Calculated properties

tetragonal K2ZnSn2Se6 (P4/ncc) by hybrid DFT (HSE06) → formation energy from the elements -0.83 eV/atom
orthorhombic RaPbSe2 (Pmm2) by r2SCAN+rVV10 → formation energy from the elements -1.41 eV/atom
tetragonal SrPbCl4 (P4/mmm) by DFT (LDA) → formation energy from the elements -2.04 eV/atom
YScMn2Si2 (P4mm) by DFT (r2SCAN) → formation energy from the elements -0.64 eV/atom